First-principles data

At the r²SCAN+rVV10 level, rubidium gadolinium beryllium selenide (RbGdBeSe<sub>3</sub>) (No. 63) shows a unit cell volume (24 atoms) of 659.0 Å³.

At the DFT-PBEsol level, Li<sub>9</sub>Nb<sub>3</sub>Cd<sub>2</sub> intermetallic (No. 123) shows a cell volume of 251.9 Å³ and a number of formula units Z of 1.